Computed values

MoPt2-type VPt2, under biaxial strain of +1% in the (001) plane / r2SCAN / lowest optical phonon at the zone centre (negative if imaginary): 105.1 cm⁻¹
Sn2PtS3Se3 (space group P3m1), -1.2% uniaxial strain along [0001] / HSE06+D3(BJ) / calculated smallest direct gap: 1.987 eV / energy relative to the unstrained cell: 0.396 meV/atom / uniaxial stress, positive in tension: -0.426 GPa
tetragonal zirconium tantalum silicide ZrTaSi (space group P4/nmm), V_Zr×, 24-atom supercell / HSE06 / density of states within about 0.4 eV of the Fermi level: 0.444 states/eV per atom
BaAgIn2 (space group R3m) / r2SCAN / wavelength (dip in reflectance): 550 nm / reflectance (dip in reflectance): 43 %
orthorhombic SrPF (space group Cmcm) / r2SCAN / electrons per atom (filled shells, P 3p): 3.8 / band centre from the Fermi level (filled shells, P 3p): -3.10 eV / electrons per atom (filled shells, F 2p): 5.8 / band centre from the Fermi level (filled shells, F 2p): -6.04 eV
triclinic Ni2InGeO6 (space group P1) / r²SCAN+U / nearest neighbours (Ge–O): 1.84 Å / nearest neighbours (Ni–O): 1.89 Å / nearest neighbours (In–O): 2.07 Å
rhombohedral sodium iron chloride Na2Fe3Cl8 (space group R-3) / r²SCAN+U shifted to the HSE06 gap / refractive index at long wavelengths: 1.75 / electronic permittivity: 3.05 / refractive index at 589 nm: 1.78 / birefringence at long wavelengths: 0.023 / birefringence at 589 nm: 0.026 / Abbe number: 35
tetragonal NaBa2Ag2 intermetallic (space group P4/mbm) / r2SCAN / resistivity times mean free path along worst axis: 29.4 ×10⁻¹⁶ Ω m²
Sr24ZrSn3O32 (space group Pm-3m) / r²SCANh / net magnetic moment: 0.0 μB per atom
tetragonal hafnium telluride Hf3Te2 (space group I4/mmm), uniaxially strained by +3% along [100] / r²SCAN+D3(BJ) / density of states within about 0.2 eV of the Fermi level: 0.426 states/eV per atom / energy relative to the unstrained cell: 6.522 meV/atom / uniaxial stress, positive in tension: 3.088 GPa
ZrRh6Ge3P (space group P-6m2) / r2SCAN / mean Bader charge (Zr): 1.77 e / mean Bader charge (Rh): -0.40 e / mean Bader charge (Ge): 0.23 e / mean Bader charge (P): -0.06 e
orthorhombic Mg2GeSiN4 (space group Pmn2_1), for T = 300 K / r2SCAN / cubic forces at classical thermal displacements percent of harmonic: 13 / four phonon percent of heat carrying phonons scattering: 2 / tunnelling percent of conductivity: 0.00